Calculated properties

RuCoNi2Si8 (ruthenium cobalt nickel silicide) in R3m, no. 160; GFN1-xTB (tight binding); volume of the unit cell (hexagonal axes, 36 atoms) 537.2 Å³
intermetallic Pt2CuPb in Fm-3m, no. 225; PET-MAD-S 1.6 (machine-learned potential); unit cell volume 264.5 Å³; number of atoms in the cell 16; volume per atom 16.53 Å³
Hf2ZrTiTe8 (hafnium zirconium titanium telluride) in P2/m, no. 10; PBE+D3(BJ); volume of the conventional unit cell (12 atoms) 329.8 Å³
Ba3BrCl5 in Amm2, no. 38; r2SCAN+D3(BJ)-ATM; unit cell volume 541.3 Å³; number of atoms in the cell 18; volume per atom 30.07 Å³
SrPtAs2 (strontium platinum arsenide) in Cmcm, no. 63; PBEsol; unit cell volume 345.7 Å³; number of formula units Z 4
KMn2F7 (potassium manganese fluoride) in Cmmm, no. 65; PBEsol; unit-cell volume (Z = 2) 264.1 Å³; volume per atom 13.20 Å³
α-quartz germanium oxide; PBE; conventional cell volume 129.6 Å³; number of formula units Z 3
intermetallic Ra4ThHg5 in P4/mmm, no. 123; r2SCAN; unit cell volume 360.7 Å³; number of atoms in the cell 10
intermetallic AuNi2 in I4/mmm, no. 139; EAM (force field); cell volume V 78.14 Å³; number of atoms in the cell 6
NbWO4 (niobium tungsten oxide) in P-421m, no. 113; PBEsol; volume of the unit cell 136.1 Å³; number of atoms in the cell 12; volume per atom 11.34 Å³
TaNb2MoW2 in C2/m; r2SCAN; conventional cell volume 402.0 Å³; number of atoms in the cell 24; volume per atom 16.75 Å³
KInSe2 (potassium indium selenide) in C2/c, no. 15; optB88-vdW; cell volume (Z = 16) 2050 Å³; volume per atom 32.03 Å³
NbW2Au3 in P4/mmm; PBEsol; cell volume V (Z = 1) 97.69 Å³
Ba4GeTe2 in Cc, no. 9; r2SCAN; unit-cell volume (28 atoms) 1124 Å³
Ba2ZnF6 (barium zinc fluoride) in P-3m1, no. 164; LDA; conventional cell volume 120.8 Å³; number of atoms in the cell 9
Sr3In2Ge (strontium indium germanide) in Cmcm, no. 63; r2SCAN; unit-cell volume 808.6 Å³; number of formula units Z 4; volume per atom 33.69 Å³
Ga2AlPAs2 in C2; PBEsol; unit cell volume 524.9 Å³; number of formula units Z 4
copper metaborate (CuB2O4) in P21/c, no. 14; r2SCAN; unit cell volume (14 atoms) 143.2 Å³
TiSnO3 in R-3; PBE; unit cell volume (hexagonal axes) 542.7 Å³; number of formula units Z 6
ZnTa2O6 in P42/mnm; r2SCAN+D4; unit cell volume 205.2 Å³; number of atoms in the cell 18
Ti6Al2N (titanium aluminum nitride) in P-3m1, no. 164; r2SCAN+D3(BJ)-ATM; unit-cell volume 134.4 Å³; number of atoms in the cell 9; volume per atom 14.93 Å³
intermetallic Pd4Ag3Cd in I4/mmm, no. 139; PBEsol; unit cell volume 252.2 Å³; number of atoms in the cell 16; volume per atom 15.76 Å³
intermetallic La3In2 in I4/mmm, no. 139; r2SCAN; unit cell volume (10 atoms) 319.8 Å³
calcium digermanide (CaGe2) in I41/amd, no. 141; r2SCAN; unit-cell volume (Z = 4) 274.6 Å³